Simulation summary

AgScSe2 (P2_12_12_1, no. 19)
functional: strained cells' stresses (r2SCAN)
P-wave modulus (AMSET input): 97 GPa

zircon-type TaBO4
functional: strained cells' stresses (r2SCAN)
P-wave modulus (AMSET input): 529 GPa

TlInS2-III, temperature: 600, bands: hse06, carriers: electrons, doping: 19
functional: strained cells' stresses (r2SCAN)
P-wave modulus (AMSET input): 87 GPa